Computed values

## Fr$_2$CuO$_2$ (space group I4/mmm)
r2SCAN+rVV10 results
reflectivity (450 nm): 7 %
reflectivity (550 nm): 36 %
reflectivity (633 nm): 26 %
reflectivity (650 nm): 25 %

## NiHg (space group Pm$\bar{3}$m)
r2SCAN results
reflectivity (450 nm): 51 %
reflectivity (550 nm): 32 %
reflectivity (633 nm): 45 %
reflectivity (650 nm): 48 %

## AuSc3N (space group Pm-3m)
r2SCAN results
reflectivity (450 nm): 42 %
reflectivity (550 nm): 50 %
reflectivity (633 nm): 41 %
reflectivity (650 nm): 39 %

## Zr$_2$RuGe$_2$ (space group C2/m)
r2SCAN results
reflectivity (450 nm): 48 %
reflectivity (550 nm): 49 %
reflectivity (633 nm): 51 %
reflectivity (650 nm): 50 %